B2Fe2Y in P-1, no. 2 by r2SCAN → elastic tensor component C45 11.0 GPa, elastic tensor component C46 11.1 GPa, elastic tensor component C56 7.5 GPa
Ge2O6SrZn in R-3, no. 148 by HSE06 → volume per atom 13.2 A^3/atom
BaCoLa2Mg in P4/mmm, no. 123 by r2SCAN → N(EF) 0.78 per eV per atom
CuGa5Zr in P4/mmm, no. 123 by r2SCAN → optical absorption per unit volume of a small spherical particle in water between 400 and 700 nm 12 μm²/μm³, optical absorption per unit volume of a small spherical particle in water between 700 and 1350 nm 3.4 μm²/μm³
C3Si3Ta4V2 in C2/c, no. 15 by r2SCAN → absolute local spin moment on V including SOC 0.30 μB
F5LiNp in C2/c, no. 15 by r2SCAN → absolute local spin moment on Np including SOC 2.42 μB
AgAuBaMg2 in I4mm, no. 107 by r2SCAN → fraction of daylight transmitted by a 10-nm-thick film 35 %, spectral width of the hyperbolic regime 0.00 eV, average interband contribution to Im(ε) in the 800–2500 nm range 44
F8Li2Ni3 in P4332, no. 212 by r2SCAN → bulk elastic modulus 56 GPa
C24H36N2NiO8 in P1, no. 1 by r2SCAN+rVV10 → VB effective density of states at 300 K 5.6e+20 cm⁻³, splitting between the top valence band and the next same-spin band 0.60 eV, absolute VBM↑–VBM↓ separation 0.56 eV
Mo4PdInN2 in P2/m by r2SCAN → shear modulus G 87 GPa, Young's modulus 233 GPa
Sr2YTaO6 in P21/c, Ta vacancy, in the growth that favours it most by r2SCAN with HSE06 band edges → formation energy ΔEf with the Fermi level at the center of the bandgap 5.16 eV
BeCu2F4 in I-42m by PBEsol (remark: doubtful: the gap is so narrow that the bands may be inverted) → hole effective mass (harmonic mean over directions) 6.212 mₑ
La2PtCuAs2O2 in P-4m2 by r2SCAN → magnitude of CQ(Cu) 6.89 MHz, highest-frequency Cu NQR line 3.44 MHz, EFG Vzz (As) -6.76 ×10²¹ V/m², asymmetry parameter of the electric field gradient at As 0.62, magnitude of CQ(As) 50.9 MHz, highest-frequency As NQR line 27.0 MHz
GaRh2Ta in I4/mmm, no. 139 by r2SCAN → density of states at the Fermi level with spin-orbit coupling 0.26 per eV per atom
LaPtZn in P-6m2, no. 187 by PET-OMAD-S (machine-learned potential) (remark: doubtful: it relaxed to a cell whose proportions differ from the given one's by over 8%) → C44 15.37 GPa, Voigt-Reuss-Hill Poisson ratio ν_VRH 0.447
AgGa7 in Fm-3m, no. 225 by PET-OMat-S (machine-learned potential) → lowest zone-center optical phonon frequency (negative if imaginary) 34.05 1/cm
Cu4Si2Zr3 in P-62m, no. 189 by r2SCAN → λ_dip (reflectance) 560 nm, dip reflectance 51 %
Au4CsKP2 in I-4m2, no. 119 by r2SCAN+rVV10 → me* (∥ ab) 0.15 mₑ, electron m* (∥ c) 3.0 mₑ
Cl6CrPbTl in P312, no. 149 by HSE06 → calculated Eg 3.06 eV
PbEuI4 in C2/m by r2SCAN+rVV10 → electron mass parallel to the b-axis 0.24 mₑ, me* (4° from c*) 0.71 mₑ, electron effective mass me* at 4° from a 1.8 mₑ
BaZr(PO4)2 in P-3m1 by r2SCAN → Pugh ratio (K/G) 1.67, compressional wave velocity 5.78 km/s, transverse wave speed cT 3.33 km/s, Debye-averaged speed of sound 3.70 km/s, T_Debye 445 K, minimum lattice thermal conductivity 1.1 W/(m K)
HfSe2(0001) [P-3m1] with a ZrH2(101) [I4/mmm] overlayer by r2SCAN+rVV10 → d_min (film–substrate) 2.54 Å, interface dipole potential -1.19 eV
Ag2Ga2S3Te in C2, no. 5 by r2SCAN (remark: signs depend on the cell's orientation) → ionic Pockels coefficient r32 -1.17 pm/V, ionic Pockels coefficient r43 -0.94 pm/V, ionic Pockels coefficient r52 -0.81 pm/V, ionic Pockels coefficient r63 -0.63 pm/V, ionic Pockels coefficient r41 -0.72 pm/V, ionic Pockels coefficient r22 -0.17 pm/V
AgAuBaSe4Sn in C2, no. 5, at T = 300 K by r2SCAN+rVV10 → median vg of heat-carrying phonons along the κ_max direction 1.1 km/s, median lifetime of heat-carrying phonons along the direction of highest thermal conductivity 12 ps
AsCaO6Ta in P-31c, no. 163 by HSE06 → calculated Eg 4.57 eV
BaBi2O6Sr in P21, no. 4, at T = 300 K by r2SCAN → frequency below which phonons contribute 50% of κL 43 1/cm, frequency below which phonons contribute 90% of κL 345 1/cm
ZrGe2 on AlGaSb2(001) by r2SCAN with HSE06 band edges (remark: this method failed a lab check: a barrier's change between two contacts on one III–V crystal; this method failed a lab check: a barrier's change between two nitrides or other such compounds on Si or Ge) → electron injection barrier 0.42 eV, hole injection barrier 0.43 eV
F5RaRh in Immm, no. 71 by HSE06 → calculated direct band gap 2.53 eV, calculated SOC-corrected band gap 2.28 eV, calculated minimum direct band gap with spin-orbit coupling 2.54 eV
InP(110) [F-43m] with a NbP(101) [I41md] overlayer by r2SCAN+rVV10 (remark: this method failed a lab check: work of separation) → interfacial work of separation 1.70 J/m^2
NiCrO4 in Cmcm by r2SCAN → largest atomic magnetic moment 1.57 μB, μ0M 0.00 T, energetic preference for ferromagnetism over the lowest-lying alternative ordering -15 meV per magnetic atom
Ca2CuO3 in Immm by r2SCAN → EFG Vzz (Ca) -0.87 ×10²¹ V/m², asymmetry parameter of the electric field gradient at Ca 0.04, magnitude of CQ(Ca) 0.860 MHz, highest-frequency Ca NQR line 0.184 MHz, EFG Vzz (Cu) 2.36 ×10²¹ V/m², asymmetry parameter of the electric field gradient at Cu 0.09
ScAg5 in P4/mmm, Li substituting for Ag (next to 9 Ag and 1 Sc), 1 in 20 by r2SCAN → substitution energy -0.35 eV